With r²SCAN, we obtain for Ni2MnIn (Fm-3m) a magnetic moment per atom of 1.2 μ_B/atom. Experimentally, it has a saturation moment per atom of 1.11 μB (L2_1). Calculations on SrCaAs2O7 (C2) (gap: G0W0) with the Bethe-Salpeter equation (on r²SCAN's bands) yield a BSE-calculated electron–hole binding energy of the lowest-lying spin-singlet exciton of 1.166 eV, an energy of the first bright exciton relative to the lowest singlet exciton of 46 meV, an energy spacing from the lowest singlet exciton (S$_1$) to the first nondark one of 0.000 meV, a total oscillator strength f$_{tot}$ of the first bright exciton of 0.11 per nm³, a first bright exciton's oscillator strength in its most strongly absorbed polarisation of 0.3 per nm³ and an exciton singlet–triplet splitting of 357.2 meV. Calculations on KPdSbO5 (C2/m) with r²SCAN+rVV10 yield a compression modulus of 63 GPa. With an independent-particle absorption spectrum (r²SCAN, shifted to HSE06's gap), we obtain for B1 C1 P1 Si1 (R3m, #160) an independent-particle electronic dielectric constant of 7.46, a Δn(ω→0) in the IPA of 0.044, a long-wavelength refractive index (IPA) of 2.73, a spread in the absorption edge across light polarizations of 0.69 eV and a theoretical optical absorption edge minus bandgap of 1.46 eV. With r²SCAN+D4, we obtain for Bi1 Pt1 Se1 (R3m, #160) a cell volume per atom of 26 Å³ per atom. With GGA-PBEsol, we obtain for zinc-blende ZnS (F-43m, #216) (-1.2% biaxial strain parallel to (001)) a ρ of 4.266 g cm⁻³, a nearest-neighbor distance averaged over all atoms of 2.310 Å, a minimum distance from S to its nearest neighbors of 2.310 Å and a maximum distance from S to its first-shell neighbors of 2.310 Å. As measured, unstrained ZnS (sphalerite, F-43m) has a density of 4 g/cm³ (natural, 1.18 wt% Fe). With r²SCAN+rVV10, we obtain for the (1 0 3) surface plane of Cu2 Li1 P2 (I4/mmm, #139) a γ$_{surf}$ of 1.0 J/m^2. With r²SCAN, we obtain for Ag2 Ba1 Se4 Ti1 (Ama2, #40) a cell volume per atom of 28 Å³ per atom. Calculations on Fe2 Ga2 S5 (P-3m1, #164) with r²SCAN+rVV10 yield a magnetic moment per atom of 0.0 μ_B/atom. With DD-r²SCANH with spin-orbit coupling, we obtain for Al1 Cs1 O4 Si1 (F-43m, #216) a theoretical E$_g$ of 8.9 eV. Calculations on Cu3 In1 Pd2 Zn4 (R3m, #160) with r²SCAN yield a magnetic moment per atom of 0.0 μ_B/atom. Calculations on hcp Mg (P63/mmc) with RPBE yield a (ρλ)_c of 9.153 10⁻¹⁶ Ω m². Calculations on Sr4As2O (I4/mmm) (no spin) with r²SCAN+rVV10 yield a formation enthalpy of -1.9 eV/atom. With DFT-LDA, we obtain for Pt2 Sc1 (Fd-3m, #227) a lowest zone-center optical phonon frequency (negative if imaginary) of -64.27 1/cm. With r²SCAN, we obtain for Ag2 Bi1 O6 Ta1 (R3, #146) a theoretical E$_g$^dir of 0.18 eV. Calculations on rock-salt CaS (Fm-3m) (+2.4% biaxial strain in the (001) plane) with GW (G₀W₀@PBE) yield a theoretical E$_g$^dir of 5.011 eV. As measured, unstrained CaS (NaCl type, Fm-3m) has a smallest direct gap of 5.34 eV (single crystal, 2 K, direct gap at X point). With GGA-PBE, we obtain for Ag2 Mg1 Sn1 (Pmmn, #59) an elastic shear modulus of 23 GPa and a modulus of elasticity of 61 GPa. Calculations on Al1 Ta1 (P-3m1, #164) with SevenNet-l3i5 (machine-learned potential) yield a lowest zone-center optical phonon frequency (negative if imaginary) of 36.11 1/cm. With r²SCAN+rVV10, we obtain for Ag9 Au4 Li3 Te8 (C2, #5) a magnetic moment per atom of 0.0 μ_B/atom. Calculations on Co3FeS8 (R-3) with r²SCAN yield a formation enthalpy of 0.0 eV/atom. With r²SCAN, for the best-conducting or the mean polarisation, we obtain for Ca2 S3 Th1 (P4/nmm, #129) an interband onset energy (interband ε₂ = 1, best-conducting or average polarisation) of 0.33 eV and a lowest plasmon energy for the electric field along the most conductive direction or averaged over directions of 1.92 eV. Calculations on B5 F3 Ge1 O7 (Cc, #9) with GGA-PBEsol yield a ρ of 2.89 g cm⁻³. With r²SCAN+rVV10, from the optical spectrum, we obtain for Li5 Sb4 (Immm, #71) a Drude plasma frequency of 6.40 eV. With r²SCAN, we obtain for Ge2 Li3 N9 Si4 (Cm, #8) an elastic shear modulus of 115 GPa and a modulus of elasticity of 277 GPa.